DFT results

RbLuCoO3 (space group Cmcm) | r2SCAN+U | formation energy relative to the convex hull 68 meV per atom | mass density 6.16 g/cc
CuO₄W (space group #14) | r2SCAN+U | formation energy relative to the convex hull 88 meV per atom | mass density 7.83 g/cc [experimental value: CuO4W (P-1): density 7.5 g/cm³ (298 K)]
Na₂O₆ReSc (space group #148) | r²SCAN | formation energy relative to the convex hull 35 meV per atom | atomisation energy per atom 5.48 eV per atom | mass density 5.29 g/cc | heat of formation with spin-orbit effects included -2.394 eV per atom
Bi₂K₂S₃Se (space group #1) | r2SCAN+rVV10 | formation energy relative to the convex hull 57 meV per atom | atomisation energy per atom 3.25 eV per atom | mass density 4.67 g/cc | heat of formation with spin-orbit effects included -0.822 eV per atom
InO₉P₃ (space group #9) | r²SCAN | formation energy relative to the convex hull 0.0 meV per atom | atomisation energy per atom 5.20 eV per atom | mass density 3.37 g/cc [experimental value: density 3.41 g/cm³ (monoclinic, experimental density)]
K₂LaSe₄Sm (space group #10) | r2SCAN+rVV10 (remark: 4f levels left out) | formation energy relative to the convex hull 4 meV per atom | mass density 4.62 g/cc
Cs₂Ga₆Ge₃Te₁₄ (space group #164) | r2SCAN+rVV10 | formation energy relative to the convex hull 0.0 meV per atom | atomisation energy per atom 3.18 eV per atom | mass density 5.26 g/cc | heat of formation with spin-orbit effects included -0.494 eV per atom [experimental value: density 5.309 g/cm³ (trigonal, calculated from lattice parameters)]
Lu₃O₃P (space group #12) | r²SCAN | formation energy relative to the convex hull 110 meV per atom | atomisation energy per atom 6.72 eV per atom | mass density 8.99 g/cc
CuInHfSe3 (space group P21/m) | r²SCAN | formation energy relative to the convex hull 80 meV per atom | atomisation energy per atom 4.30 eV per atom | mass density 6.76 g/cc | heat of formation with spin-orbit effects included -0.920 eV per atom
Cl₈Ga₂KTl (space group #148) | r2SCAN+rVV10 | formation energy relative to the convex hull 7 meV per atom | atomisation energy per atom 3.24 eV per atom | mass density 3.26 g/cc | heat of formation with spin-orbit effects included -1.574 eV per atom
corundum-type Mg₄O₉Ta₂ | r²SCAN | formation energy relative to the convex hull 0.0 meV per atom | atomisation energy per atom 6.32 eV per atom | mass density 6.20 g/cc | heat of formation with spin-orbit effects included -3.096 eV per atom
F₁₂NaRh₃Tl₂ (space group #166) | r²SCAN | formation energy relative to the convex hull 29 meV per atom | atomisation energy per atom 3.77 eV per atom | mass density 5.75 g/cc | heat of formation with spin-orbit effects included -1.972 eV per atom
Cl₂InTl (space group #99) | r2SCAN+rVV10 | formation energy relative to the convex hull 47 meV per atom | atomisation energy per atom 2.99 eV per atom | mass density 5.47 g/cc | heat of formation with spin-orbit effects included -1.037 eV per atom
AuBr₃Cl₂Rb₆ (space group #12) | r2SCAN+rVV10 | formation energy relative to the convex hull 27 meV per atom | atomisation energy per atom 3.09 eV per atom | mass density 3.68 g/cc | heat of formation with spin-orbit effects included -1.756 eV per atom
Ac₂HoO₆Y (space group #14) | r²SCAN (remark: 4f levels left out) | formation energy relative to the convex hull 0.0 meV per atom | mass density 8.40 g/cc | heat of formation with spin-orbit effects included -3.751 eV per atom
BaBr₆CsSc (space group #163) | r2SCAN+rVV10 | formation energy relative to the convex hull 100 meV per atom | atomisation energy per atom 3.91 eV per atom | mass density 3.58 g/cc
Cs₂O₁₂Pu₃Sr (space group #166) | r²SCAN | formation energy relative to the convex hull 38 meV per atom | atomisation energy per atom 5.19 eV per atom | mass density 6.43 g/cc | heat of formation with spin-orbit effects included -2.668 eV per atom
double perovskite IrLiNd₂O₆ | r²SCAN (remark: 4f levels left out) | formation energy relative to the convex hull 0.0 meV per atom | mass density 8.05 g/cc | total magnetic moment without the 4f contribution 0.00 μB per formula unit | heat of formation with spin-orbit effects included -2.536 eV per atom
At₆Fr₂LiTm (space group #225) | r2SCAN+rVV10 (remark: 4f levels left out) | formation energy relative to the convex hull 9 meV per atom | mass density 6.95 g/cc | heat of formation with spin-orbit effects included -1.272 eV per atom
Ba₃Fe₁₀O₂₀Sn (space group #12) | r2SCAN+U | formation energy relative to the convex hull 15 meV per atom | mass density 4.86 g/cc | heat of formation with spin-orbit effects included -2.012 eV per atom
Ba2GaNbO6 (space group R-3m) | r²SCAN | formation energy relative to the convex hull 45 meV per atom | atomisation energy per atom 5.94 eV per atom | mass density 6.41 g/cc
ZrAs2Te (space group Pm) | r2SCAN+rVV10 | formation energy relative to the convex hull 100 meV per atom | atomisation energy per atom 4.33 eV per atom | mass density 6.05 g/cc | heat of formation with spin-orbit effects included -0.675 eV per atom
AlCoLiNb (space group #216) | r²SCAN | formation energy relative to the convex hull 25 meV per atom | atomisation energy per atom 4.39 eV per atom | mass density 5.95 g/cc
CdIMg₂O₆ (space group #146) | r²SCAN | formation energy relative to the convex hull 67 meV per atom | atomisation energy per atom 3.83 eV per atom | mass density 5.41 g/cc | heat of formation with spin-orbit effects included -1.539 eV per atom